Q: What does r²SCAN+rVV10 give for a Rh(111) contact to BiOCl monolayer?
A: The unrelaxed work of separation W_sep is 0.596 J m⁻², the monolayer–substrate separation is 2.492 Å, the work function Φ of the contact is 5.257 eV and the vacuum level change (sheet-covered minus bare surface) is -0.715 eV.

Task: estimate the r²SCAN+rVV10 result for a RuO2(110) contact to ZrSe2 monolayer.
Answer: unrelaxed work of separation W_sep 0.350 J m⁻², monolayer–substrate separation 2.33 Å, work function Φ of the contact 5.47 eV and vacuum level change (sheet-covered minus bare surface) 0.0583 eV

Q: What does r²SCAN+rVV10 give for a Cd(0001) contact to PdSe2 monolayer?
A: The unrelaxed work of separation W_sep is 0.509 J m⁻², the monolayer–substrate separation is 2.93 Å, the work function Φ of the contact is 3.89 eV and the vacuum level change (sheet-covered minus bare surface) is 0.493 eV.

Task: estimate the r²SCAN+rVV10 result for monolayer SnSe on Au(110).
Answer: unrelaxed work of separation W_sep 1.080 J m⁻², monolayer–substrate separation 2.542 Å, work function Φ of the contact 4.972 eV and vacuum level change (sheet-covered minus bare surface) -0.780 eV

Task: estimate the r²SCAN+rVV10 result for a Sn(100) contact to WSi2N4 monolayer.
Answer: unrelaxed work of separation W_sep 0.323 J m⁻², monolayer–substrate separation 3.563 Å, work function Φ of the contact 4.236 eV and vacuum level change (sheet-covered minus bare surface) -0.278 eV

Task: estimate the r²SCAN+rVV10 result for an In(001) contact to BiOCl monolayer.
Answer: unrelaxed work of separation W_sep 0.260 J m⁻², monolayer–substrate separation 3.31 Å, work function Φ of the contact 4.03 eV and vacuum level change (sheet-covered minus bare surface) 0.339 eV

Task: estimate the r²SCAN+rVV10 result for a Re(0001) contact to HfS2 monolayer.
Answer: unrelaxed work of separation W_sep 1.35 J m⁻², monolayer–substrate separation 2.24 Å, work function Φ of the contact 5.05 eV and vacuum level change (sheet-covered minus bare surface) 0.0161 eV

Q: What does r²SCAN+rVV10 give for monolayer PtSe2 on Ta2Se?
A: The unrelaxed work of separation W_sep is 0.360 J m⁻², the monolayer–substrate separation is 3.235 Å, the work function Φ of the contact is 3.775 eV and the vacuum level change (sheet-covered minus bare surface) is 0.760 eV.